amorphous 88.3SnO2–11.7In2O3 (mol%) by r²SCAN+rVV10 (remark: a learned potential made the glass; this method failed its lab check; its conductivities tend to be low) -> Allen-Feldman thermal conductivity (600 K) 0.930 W/(m K)
a-Ge22Sb22Se56 by r²SCAN+rVV10 (remark: a learned potential made the glass; this method failed its lab check; its conductivities tend to be low) -> Allen-Feldman thermal conductivity (600 K) 0.163 W/(m K)